Simulation summary

At the DFT-r2SCAN level, Ga2PtPd2 [Cmc2_1, No. 36] shows a mean Bader charge (Pd) of -0.35 e, a mean Bader charge (Pt) of -0.74 e and a mean Bader charge (Ga) of 0.72 e. According to r2SCAN+rVV10, C12H23PSe [P-1, No. 2] has a mean electron mass of 1.90 electron masses.